DFT results

TaPtGe (tantalum platinum germanide) in P4/nmm by PBE -> cell volume V 104.4 Å³, number of atoms in the cell 6, volume per atom 17.41 Å³
downeyite (selenium dioxide) by revTPSS -> cell volume V 369.6 Å³, number of atoms in the cell 24
Rb2AuH (rubidium gold hydride) in R-3m by WC -> cell volume V (hexagonal axes, 12 atoms) 385.1 Å³, volume per atom 32.09 Å³
Zr2Mn3Si4 in Cmce by PBE -> cell volume V (36 atoms) 512.3 Å³, volume per atom 14.23 Å³
MnPt in Pmma by HSE06 -> cell volume V 61.38 Å³, number of formula units Z 2
Cs2Pt(CN)4Br2 in C2/c by r2SCAN -> cell volume V (Z = 4) 1266 Å³, volume per atom 24.35 Å³
titanium monoselenide (TiSe) in P-6m2 by r2SCAN+rVV10 -> cell volume V (2 atoms) 34.01 Å³
Na-Cd compound Na3Cd5 in I-4m2 by r2SCAN+rVV10 -> cell volume V 357.3 Å³, number of atoms in the cell 16
4H-germanium by r2SCAN+D3(BJ) -> cell volume V 180.5 Å³, number of atoms in the cell 8
Pb4Ge3Sn in R3m by rev-vdW-DF2 -> cell volume V (hexagonal axes) 849.5 Å³, number of formula units Z 3
Ag-Cd compound Ag8Cd in I4/mmm by HSE06 -> cell volume V (Z = 2) 324.5 Å³
SnZnS2 (tin zinc sulfide) in P3m1 by LDA -> cell volume V 87.09 Å³, number of atoms in the cell 4
La5Mg3N7 (lanthanum magnesium nitride) in P6_3/mmc by r2SCAN -> cell volume V (Z = 2) 500.1 Å³
ZrSi2GeO8 in P-1 by rigid-ion Morse (force field) -> cell volume V 115.8 Å³, number of atoms in the cell 12, volume per atom 9.648 Å³
Mg3ZnSi2O8 in P-3m1 by rev-vdW-DF2 -> cell volume V (14 atoms) 148.2 Å³
GaAl2B3P6 in P3m1 by r2SCAN -> cell volume V (12 atoms) 191.0 Å³
K8AgAuBr6 (potassium silver gold bromide) in Immm by PBEsol -> cell volume V (32 atoms) 1146 Å³
Pb2SnNb3O9 (lead tin niobium oxide) in P-3m1 by r2SCAN -> cell volume V (15 atoms) 199.8 Å³
SrSi(BO3)2 in R-3 by r2SCAN -> cell volume V (hexagonal axes) 305.4 Å³, number of formula units Z 3
Ni-Au-Al compound Ni4AuAl3 in P4/mmm by r2SCAN -> cell volume V 98.24 Å³, number of formula units Z 1
La-Cd compound LaCd in R-3m by PET-MAD-S 1.6 (machine-learned potential) -> cell volume V (hexagonal axes) 180.5 Å³, number of formula units Z 3
TiGe (titanium germanide) in I-4m2 by PBE+SOC -> cell volume V (4 atoms) 69.03 Å³
L12 CrPt3 by BEEF-vdW -> cell volume V (Z = 1) 61.03 Å³, volume per atom 15.26 Å³
ZrTi3S6 (zirconium titanium sulfide) in P-31c by r2SCAN -> cell volume V 380.8 Å³, number of formula units Z 2
TiTaCN in Cm by PBEsol -> cell volume V (24 atoms) 245.2 Å³, volume per atom 10.22 Å³
Zn-Cu compound Zn4Cu in I4/mmm by r2SCAN+SOC -> cell volume V (10 atoms) 134.2 Å³
β-quartz silica by PBE -> cell volume V (Z = 3) 125.8 Å³
Hf-Pt-Ga compound HfPtGa in P6_3/mmc by MACE-MPA-0 (machine-learned potential) -> cell volume V (6 atoms) 102.8 Å³
ScNbN2 (scandium niobium nitride) in R3m by r2SCAN -> cell volume V (hexagonal axes, Z = 3) 131.5 Å³
BSeS in P-1 by rVV10 -> cell volume V (Z = 2) 135.7 Å³
Pd-Bi compound PdBi in P6_3/mmc by r2SCAN -> cell volume V 90.71 Å³, number of formula units Z 2
fcc rhodium by PBEsol -> cell volume V 53.79 Å³, number of atoms in the cell 4, volume per atom 13.45 Å³